crystal & symmetry & system & functional & result \\
\hline
Co3PdMn4 & Im-3m & - & DFT-HSE06 & calculated bandgap 0.00 eV \\
Ni2IrZn8 & C2/m & - & DFT-r2SCAN & colour parameter L* 77; CIELAB red-green coordinate a* 3; colour coordinate b* 2; CIELAB chroma C* 3 \\
Ta3V6WGe2 & P3m1 & - & DFT-PBEsol & bulk modulus K 212 GPa \\
RbTlF2 & Pmma & 4 + 4 superlattice & r2SCAN+rVV10 & direction-averaged hole mass m_h (harmonic mean) 0.834 m_e \\
ThSn2 & Cmcm & - & DFT-r2SCAN & unscreened Drude plasma energy 3.06 eV; lowest of the three principal unscreened plasma energies 2.16 eV; lowest plasmon energy 13.98 eV; solar absorptance of an opaque sample 41 %; visible transmittance T_vis at a film thickness of 10 nm 23 %; width of the hyperbolic frequency range 0.00 eV \\
pyrite-type RuTe2(100)/cubic CdTe(100) junction & - & - & r2SCAN+rVV10 & W_sep 0.815 J/m2; minimum interfacial distance 2.76 Å; interfacial dipole energy 0.630 eV \\
cuprous oxide (Cu2O) & Cmcm, No. 63 & - & DFT-r2SCAN & zz component of the O electric-field-gradient tensor in its principal axis system -3.78 ×10²¹ V/m²; asymmetry parameter of the electric field gradient at O 0.92; abs(C_Q) for O 2.34 MHz; position of the highest-frequency peak in the oxygen NQR spectrum 0.627 MHz \\
Sr2Co2As2N & C2/m, No. 12 & - & DFT-r2SCAN & cell volume per atom 18.9 Å^3/atom \\